Ba1 O1 Se1 Zn1 (Cmcm, #63) by r2SCAN+rVV10 => shear modulus μ 37 GPa, elastic modulus (E) 93 GPa
magnesium(0001) deposited on La4Ti3O12(0001) by r2SCAN+rVV10 => shortest interatomic distance across the interface 2.04 Å, interfacial dipole 1.93 eV
Y3CuSe6 (P21/m) by r2SCAN shifted to the HSE06 gap => nb(589 nm) 2.83, n (λ = 589 nm, E at 40° to a) 2.99, n (λ = 589 nm, E at 40° to c) 3.03
V5NiIn2 (I4/mcm) by r2SCAN => maximum magnetic moment on an individual atom 1.53 Bohr magnetons, Js 0.00 T, abs((N_↑ − N_↓)/(N_↑ + N_↓)) at EF 0.00 %, energy gain of the FM state over the most stable alternative spin configuration -73 meV per magnetic atom
cubic sodium bismuthide by r2SCAN+SOC (remark: The undoped crystal's own electrons and holes change the coefficient by 10 μV/K or more up to 10¹⁹ per cm³ at 300 K, up to 10²⁰ at 600 K and up to 10²⁰ at 900 K, and the second set's often at heavier doping and lower temperature too. Those values, of which some even have their sign reversed, hang on the gap, and on giving electrons and holes the same relaxation time. r2SCAN can close a real gap. HSE06 gives these bands no gap) => undoped Seebeck coefficient at room temperature in the density-of-states scattering model -45 μV/K, undoped Seebeck coefficient at 600 K in the density-of-states scattering model -39 μV/K, undoped Seebeck coefficient at 900 K in the density-of-states scattering model -31 μV/K
As2 Cr1 Zr6 (P-62m, #189), at 20 GPa by PBEsol => cell volume per atom 17 Å^3/atom
Hf1 Mo1 N2 (Pnnm, #58) by PBEsol => crystal density 11.70 g/cm³, average nearest-neighbour interatomic distance 2.218 Å, cell length a 5.033 Å, b 5.742 Å, c 2.971 Å, average distance from the Hf site to its 6 nearest neighbors 2.224 Å
La1 P4 Sn3 (Pm-3m, #221) by LDA => Hill shear modulus 37.31 GPa, isotropic Young's modulus in the Voigt–Reuss–Hill (VRH) scheme 96.67 GPa, maximum phonon frequency at Γ (simulation cell) 325.4 cm-1, Poisson's ratio (Voigt–Reuss–Hill average) 0.295, longitudinal wave velocity of the polycrystalline aggregate 4.742 km/s, shear sound speed (polycrystalline) 2.555 km/s
Cr1 N1 O5 Ta2 (Cmmm, #65) by r2SCAN+U => average atomic basin volume of chromium from Bader analysis 7.9 Å3, average atomic basin volume of tantalum from Bader analysis 9.2 Å3, average atomic basin volume of oxygen from Bader analysis 12.3 Å3, average atomic basin volume of nitrogen from Bader analysis 13.3 Å3
Ba3In2O6 (I4/mmm) by SCAN0 => optical absorption threshold at 10 per micron 3.857 eV, index of refraction n for 589 nm light 1.945, optical constant k at λ = 589 nm 0.000, index of refraction n for 193 nm light 2.186, optical constant k at λ = 193 nm 0.371
ordered Al0.25In0.25Ga0.5P0.75As0.25 (Cm, #8) by PBEsol => wavenumber of the lowest-lying optical phonon at the Brillouin zone centre (negative if imaginary) 80.09 cm-1
BaZnInGa2 (Imm2) by r2SCAN => cell volume per atom 24 Å^3/atom